Calculated properties

Formula, Symmetry, System, Theory, Remark, Result
Hf5Ge0.75Sn2.25, P63/mcm, random solid solution, r²SCAN, -, E_form -0.49 eV atom⁻¹
a-Ca0.5P0.5O1.5N0.17/Ge insulator-semiconductor interface, -, -, dielectric-dependent PBE0, a learned potential made the glass; this method failed its lab check, calculated E_g (insulator) 7.664 eV